Simulation summary

## tetragonal Sr2YCu3O6(101) (No. 123), 3.6 Å film
PBEsol results
WF: 4.42 eV

## rhombohedral In2Al2P3As (No. 160), +3% biaxial strain in the (0001) plane
LDA results
lowest zone-center optical phonon frequency (negative if imaginary): 42.19 cm^-1

## YPuS3 (Pnma)
r2SCAN results
magnetic moment per atom: 1.00 Bohr magnetons per atom

## monoclinic GaCrVO4Br (No. 12)
r²SCAN+U results
V/N: 13.3 Å^3/atom